## C11H14N2O2 [No. 15]
r2SCAN+rVV10 results
electron effective mass m*: 11.00 m0

## C30H38N4O6S2 [No. 2]
r2SCAN+rVV10 results
electron effective mass m*: 6.90 m0

## Zn5STe4 [R3m], +1.12% shear strain between [11-20] and [0001]
DD-r2SCANH results
calculated energy gap: 1.68 eV

## Y2O5C [No. 40]
r2SCAN results
effective hole mass parallel to a: 1.9 m0
m_h* along c: 2.6 m0
effective mass of holes in the b direction: 6.5 m0